* NdIrGe in #62: r²SCAN resistivity at 300 K (a) 58 μΩ cm, resistivity at 300 K (b) 44 μΩ cm, resistivity at 300 K (c) 71 μΩ cm